DFT results

tetragonal LaIrSi [P4/nmm] by BEEF-vdW → cell volume (6 atoms) 128.7 Å³, volume per atom 21.45 Å³